Simulation summary

Compound & Symmetry & System & Functional & Remark & Result \\
\hline
Na3Y2PaSe6 & C2/m & - & r²SCAN+rVV10 & - & Y 4d PDOS per atom integrated over occupied states 1.8; Pa 6d PDOS per atom integrated over occupied states 2.4; Pa 5f PDOS per atom integrated over occupied states 1.9; occupied Pa 5f band center relative to the Fermi level -1.35 eV; Se 4p PDOS per atom integrated over occupied states 4.8; occupied Se 4p band center relative to the Fermi level -4.12 eV \\
Fe$_4$Co$_8$AlSi$_3$ & #166 & - & r2SCAN meta-GGA & - & elastic tensor component C$_{11}$ 415 GPa; elastic tensor component C$_{12}$ 145 GPa; elastic tensor component C$_{13}$ 118 GPa; elastic tensor component C$_{33}$ 445 GPa; elastic tensor component C$_{44}$ 109 GPa; elastic tensor component C$_{14}$ 36.2 GPa \\
Li3Se4 & C2/m & - & r²SCAN+D4 & - & ΔE$_f$ -0.83 eV atom⁻¹ \\
hexagonal Sb$_2$Te & - & dilute Ti impurity & r²SCAN+rVV10 & it replaces Sb; with a chemical potential of 0.0 eV for the replaced atom & heat of solution ΔH$_{sol}$ from the pure element -1.45 eV \\